Calculated properties

Compound & Space group & System & Theory & Remark & Result \\
\hline
Ba2Pd6BiP & Pmmn & - & r2SCAN meta-GGA & - & Vzz at the Ba nucleus 3.60 ×10²¹ V/m²; η of the EFG at Ba 0.14; Ba quadrupolar coupling constant CQ (absolute value) 20.5 MHz; highest ν_NQR(Ba) 10.3 MHz; Vzz at the Bi nucleus 16.2 ×10²¹ V/m²; η of the EFG at Bi 0.84 \\
LiSbTeO6 & P-31c & - & r²SCAN shifted to the HSE06 gap & - & ordinary-ray index of refraction at a wavelength of 589 nm 1.89; c-axis refractive index at 589 nm 1.80 \\
In3B4N6As & R3m & - & DFT (PBEsol) & - & computed VBM–CBM gap 0.00 eV \\
LiFeSe2 & I-42d & - & r²SCAN+rVV10 & - & net magnetization 0.00 μB/atom \\
MnP2O6 (manganese(II) metaphosphate) & C2/c & at 600 kelvin & r²SCAN+U & - & v_median of heat carriers along the axis of smallest κ 2.1 km/s; median lifetime of heat-carrying phonons along the direction of lowest thermal conductivity 2.6 ps \\
amorphous Ti75Nb20Ge5 oxide & - & - & r²SCAN+rVV10 & a learned potential made the glass & density ρ 4.005 g/cm³; elastic modulus 108.186 GPa; average coordination number of the cations 5.479; mean nearest-neighbour bond distance 1.935 angstrom; formation energy E_f -3.106 eV per atom \\
MgIn(BO3)2 & R-3 & - & r2SCAN meta-GGA & - & O 2p orbital occupancy per atom 4.9; mean energy of the filled oxygen 2p states measured from the Fermi level -2.71 eV \\
Bi2ZnO6 & P-31m & - & r2SCAN meta-GGA & - & cell volume per atom 12.8 Å^3/atom \\
LiPdGeO4 & Imma & - & r2SCAN meta-GGA & - & Ge quadrupolar coupling constant CQ (absolute value) 13.5 MHz; highest ν_NQR(Ge) 2.25 MHz \\
La2Rh5InB2 & P4/mbm & - & r2SCAN meta-GGA & - & unscreened plasma energy of the conduction electrons 4.15 eV; smallest principal Drude plasma energy ħω_p 3.66 eV; energy of the lowest-lying plasmon 12.72 eV; αs (opaque sample) 50 %; daylight transmission at 10 nm thickness 30 %; spectral width of the hyperbolic regime 0.00 eV \\
TiGeO4 & Cmmm & Al incorporated on the Ti sublattice & r²SCAN with HSE06 band edges & further charges may be stable & trap level Et − Ev (0/-) 0.41 eV; trap depth Ec − Et (0/-) 2.49 eV \\
half-Heusler VRuSb & - & - & r2SCAN meta-GGA & - & average self-force constant of V 154 N/m; average self-force constant of Ru 250 N/m; average self-force constant of Sb 222 N/m \\
Be2GeO4 & P-1 & - & HSE06 hybrid DFT & - & computed VBM–CBM gap 5.42 eV \\
KCeSiS4 & P21 & - & r²SCAN+rVV10 and HSE06 & signs depend on the cell's orientation & piezoelectric strain constant d14 -2.1 pC/N; piezoelectric strain constant d16 -3.8 pC/N; piezoelectric strain constant d21 2.9 pC/N; piezoelectric strain constant d22 17.6 pC/N; piezoelectric strain constant d23 -7.1 pC/N; piezoelectric strain constant d25 -0.6 pC/N \\
Mg2Ta2Mo3N8 & Cmc21 & - & DFT (PBEsol) & - & cell volume per atom 10.2 Å^3/atom \\
Mg2Ir3PdSi4 & P-4m2 & - & r2SCAN meta-GGA & - & colour parameter L* 80; redness (a*) 0.00; CIELAB yellow-blue coordinate b* 0.00; chroma in the CIE L*a*b* colour space 0.00 \\